{"formula": "Y3PdGe3", "sg": "C2/m", "xc": "DFT (r2SCAN)", "Y-4d N(EF) per eV per Y atom": 0.61, "Pd-4d N(EF) per eV per Pd atom": 0.20, "Ge-4s N(EF) per eV per Ge atom": 0.010, "Ge-4p N(EF) per eV per Ge atom": 0.25}
{"formula": "LaAu2Zn3", "sg": "No. 191", "xc": "DFT (r2SCAN)", "La-5d N(EF) per eV per La atom": 1.21, "La-4f N(EF) per eV per La atom": 0.14, "Au-5d N(EF) per eV per Au atom": 0.084, "Zn-3d N(EF) per eV per Zn atom": 0.008}
{"formula": "Pr3Ni4Ge4", "sg": "No. 71", "xc": "DFT (r2SCAN)", "Pr-5d N(EF) per eV per Pr atom": 0.78, "Ni-3d N(EF) per eV per Ni atom": 0.75, "Ge-4s N(EF) per eV per Ge atom": 0.021, "Ge-4p N(EF) per eV per Ge atom": 0.47}
{"formula": "Hf2FeCoPt2Al2", "sg": "No. 115", "xc": "DFT (r2SCAN)", "Hf-5d N(EF) per eV per Hf atom": 0.34, "Fe-3d N(EF) per eV per Fe atom": 0.58, "Co-3d N(EF) per eV per Co atom": 0.14, "Pt-5d N(EF) per eV per Pt atom": 0.18, "Al-3p N(EF) per eV per Al atom": 0.17}
{"formula": "La3Rh4Zn4", "sg": "Immm", "xc": "DFT (r2SCAN)", "La-5d N(EF) per eV per La atom": 0.54, "La-4f N(EF) per eV per La atom": 0.078, "Rh-4d N(EF) per eV per Rh atom": 0.38, "Zn-3d N(EF) per eV per Zn atom": 0.009}
{"formula": "Mn5B6", "sg": "No. 65", "xc": "DFT (r2SCAN)", "Mn-3d N(EF) per eV per Mn atom": 0.50, "B-2p N(EF) per eV per B atom": 0.097}
{"formula": "NbN (niobium(III) nitride)", "sg": "No. 189", "xc": "DFT (r2SCAN)", "Nb-4d N(EF) per eV per Nb atom": 0.19, "N-2p N(EF) per eV per N atom": 0.027}
{"formula": "Y2Sc3Pt4", "sg": "No. 14", "xc": "DFT (r2SCAN)", "Y-4d N(EF) per eV per Y atom": 0.74, "Sc-3d N(EF) per eV per Sc atom": 0.80, "Pt-5d N(EF) per eV per Pt atom": 0.12}